Calculated properties

compound	symmetry	theory	result
Sc3AgGa2	P4/mmm	r²SCAN	energy above hull 46 meV/atom; cohesive energy 3.96 eV/atom; states at Fermi level 0.70 per eV per atom; unenhanced Sommerfeld coefficient 9.96 mJ/(mol K²); density 5.54 g/cm³
MnRh2Ir	I-4m2	r²SCAN	energy above hull 15 meV/atom; cohesive energy 5.54 eV/atom; states at Fermi level 1.10 per eV per atom; unenhanced Sommerfeld coefficient 10.36 mJ/(mol K²); density 13.62 g/cm³; formation energy with spin-orbit coupling -0.234 eV/atom
Ti₅Ru₆In	Immm	r²SCAN	energy above hull 3 meV/atom; cohesive energy 6.02 eV/atom; states at Fermi level 0.26 per eV per atom; unenhanced Sommerfeld coefficient 7.2 mJ/(mol K²); density 9.02 g/cm³
Ag₂SnAsSe₄	P1	r²SCAN	energy above hull 54 meV/atom; cohesive energy 2.94 eV/atom; states at Fermi level 0.46 per eV per atom; unenhanced Sommerfeld coefficient 8.72 mJ/(mol K²); density 6.43 g/cm³; formation energy with spin-orbit coupling -0.192 eV/atom
Ca2YPt9	R-3m	r²SCAN	energy above hull 21 meV/atom; cohesive energy 5.83 eV/atom; states at Fermi level 0.57 per eV per atom; unenhanced Sommerfeld coefficient 16.2 mJ/(mol K²); density 14.55 g/cm³; formation energy with spin-orbit coupling -0.857 eV/atom
Y₇Ag₃	P6₃mc	r²SCAN	energy above hull 44 meV/atom; cohesive energy 3.90 eV/atom; states at Fermi level 0.85 per eV per atom; unenhanced Sommerfeld coefficient 20.1 mJ/(mol K²); density 5.46 g/cm³
YCoGe₃	I4mm	r²SCAN	energy above hull 31 meV/atom; cohesive energy 4.57 eV/atom; states at Fermi level 0.30 per eV per atom; unenhanced Sommerfeld coefficient 3.55 mJ/(mol K²); density 6.95 g/cm³
Ba₃CuIn₂	C2/c	r²SCAN	energy above hull 70 meV/atom; cohesive energy 2.81 eV/atom; states at Fermi level 0.75 per eV per atom; unenhanced Sommerfeld coefficient 10.62 mJ/(mol K²); density 5.09 g/cm³
SrMg₄In	Pmma	r²SCAN	energy above hull 66 meV/atom; cohesive energy 1.99 eV/atom; states at Fermi level 0.32 per eV per atom; unenhanced Sommerfeld coefficient 4.50 mJ/(mol K²); density 3.02 g/cm³
NbPd₉Zn₂	P4/mmm	r²SCAN	energy above hull 36 meV/atom; cohesive energy 4.25 eV/atom; states at Fermi level 0.69 per eV per atom; unenhanced Sommerfeld coefficient 19.6 mJ/(mol K²); density 11.04 g/cm³
ordered ScMgIn₀.₅Ga₀.₅	P6̄m2	r²SCAN	energy above hull 47 meV/atom; cohesive energy 3.17 eV/atom; states at Fermi level 0.62 per eV per atom; unenhanced Sommerfeld coefficient 4.38 mJ/(mol K²); density 4.27 g/cm³
ScMg2HfPd4	R-3m	r²SCAN	energy above hull 0.0 meV/atom; cohesive energy 4.55 eV/atom; states at Fermi level 0.60 per eV per atom; unenhanced Sommerfeld coefficient 11.28 mJ/(mol K²); density 8.55 g/cm³; formation energy with spin-orbit coupling -0.772 eV/atom
RbCeCu2P2	P-3m1	r²SCAN	energy above hull 0.0 meV/atom; cohesive energy 4.03 eV/atom; states at Fermi level 0.28 per eV per atom; unenhanced Sommerfeld coefficient 3.96 mJ/(mol K²); density 5.24 g/cm³
CaPdSi₂	Cmcm	r²SCAN	energy above hull 43 meV/atom; cohesive energy 4.54 eV/atom; states at Fermi level 0.33 per eV per atom; unenhanced Sommerfeld coefficient 3.08 mJ/(mol K²); density 4.54 g/cm³
HfPdGa2	Cmcm	r²SCAN	energy above hull 16 meV/atom; cohesive energy 4.66 eV/atom; states at Fermi level 0.42 per eV per atom; unenhanced Sommerfeld coefficient 4.00 mJ/(mol K²); density 10.71 g/cm³; formation energy with spin-orbit coupling -0.626 eV/atom
HfNi3Ga2	P63/mmc	r²SCAN	energy above hull 9 meV/atom; cohesive energy 4.87 eV/atom; states at Fermi level 0.64 per eV per atom; unenhanced Sommerfeld coefficient 9.06 mJ/(mol K²); density 10.23 g/cm³; formation energy with spin-orbit coupling -0.533 eV/atom
Ca₃In₅Br₁₂	P6̄2m	r2SCAN+rVV10	energy above hull 41 meV/atom; cohesive energy 3.31 eV/atom; states at Fermi level 0.19 per eV per atom; unenhanced Sommerfeld coefficient 9.0 mJ/(mol K²); density 4.37 g/cm³
Fr2TlF4	I4/mmm	r²SCAN	energy above hull 64 meV/atom; states at Fermi level 0.16 per eV per atom; unenhanced Sommerfeld coefficient 2.73 mJ/(mol K²); density 7.11 g/cm³; formation energy with spin-orbit coupling -2.434 eV/atom
Ca₂MnPd₄As₃	P4̄m2	r²SCAN	energy above hull 79 meV/atom; cohesive energy 4.01 eV/atom; states at Fermi level 0.50 per eV per atom; unenhanced Sommerfeld coefficient 11.7 mJ/(mol K²); density 6.93 g/cm³
Ti8VSb2	Immm	r²SCAN	energy above hull 79 meV/atom; cohesive energy 4.54 eV/atom; states at Fermi level 0.71 per eV per atom; unenhanced Sommerfeld coefficient 18.5 mJ/(mol K²); density 5.82 g/cm³; formation energy with spin-orbit coupling -0.244 eV/atom
EuZnSi	P63/mmc	r²SCAN	energy above hull 0.0 meV/atom; cohesive energy 3.35 eV/atom; states at Fermi level 0.65 per eV per atom; unenhanced Sommerfeld coefficient 4.56 mJ/(mol K²); density 6.17 g/cm³
Y₂PdAl	Fm3̄m	r²SCAN	energy above hull 98 meV/atom; cohesive energy 4.59 eV/atom; states at Fermi level 0.72 per eV per atom; unenhanced Sommerfeld coefficient 6.80 mJ/(mol K²); density 5.65 g/cm³
Lu₅Au₂Te₂	Cmce	r2SCAN+rVV10	energy above hull 0.0 meV/atom; cohesive energy 5.03 eV/atom; states at Fermi level 0.75 per eV per atom; unenhanced Sommerfeld coefficient 16.02 mJ/(mol K²); density 11.23 g/cm³; formation energy with spin-orbit coupling -1.099 eV/atom
Hf2FePt9	P4/mmm	r²SCAN	energy above hull 0.0 meV/atom; cohesive energy 6.58 eV/atom; states at Fermi level 0.34 per eV per atom; unenhanced Sommerfeld coefficient 9.6 mJ/(mol K²); density 19.21 g/cm³; formation energy with spin-orbit coupling -0.843 eV/atom